At the WC level, Co2InAg3Cu4 (Amm2) (remark: another spin order may be lower) shows a total magnetic moment per formula unit of 3.23 μB.
According to HISS, Co2PtNiAl2 (P-4m2) (remark: doubtful; another spin order may be lower) has a net moment per formula unit of 3.50 μB.
At the HSE03 level, CdMnC2O6 (R-3) (remark: other calculations of this phase find no net moment) shows a magnetic moment of 5.0 μB/formula unit.
According to r2SCAN+U, SrNiPuO6 (strontium nickel plutonium oxide) (C2/c) has a total magnetic moment of 0.00 μB/formula unit.
According to r²SCAN, Al2Rh2FeMnTi2 (P-4m2) has a magnetic moment of 0.00 μB per formula unit.
According to r²SCAN, LuBi2ReO8 (P1) has a magnetic moment of 0.00 μB per formula unit.
According to r²SCAN, ScPdIn (P-62m) has a magnetic moment per formula unit of 0.00 μB.
At the r2SCAN+rVV10 level, ScS2 (scandium sulfide) (C2/c) shows a total magnetic moment of 0.00 μB per formula unit.
At the r2SCAN+rVV10 level, Pb2InGaTe5 (Pna21) shows a magnetic moment of 0.00 μB per formula unit.
At the PBEsol level, Cu2HgSnTe4 (copper mercury tin telluride) (I-42m) shows a total spin moment per formula unit of 0.00 μB.
At the r²SCAN level, CuSi2BAs4 (I-42m) shows a magnetic moment of 0.00 μB/formula unit.
According to r²SCAN, ScZr4N4 (scandium zirconium nitride) (I4/m) has a net moment of 0.00 μB/formula unit.
At the r²SCAN level, LiNiSi (lithium nickel silicide) (P4/nmm) shows a magnetic moment per formula unit of 0.00 μB.
According to r2SCAN+rVV10, CuPt3CrS5 (copper platinum chromium sulfide) (P-1) (remark: the magnetic order is undecided) has a magnetic moment of 0.06 μB/formula unit.
According to r²SCAN, TaGeB (Cmcm) has a magnetic moment of 0.00 μB per formula unit.
According to PBEsol, Fe2NiZnP (iron nickel zinc phosphide) (P4/mmm) (remark: not the ground state) has a magnetic moment of 3.88 μB per formula unit.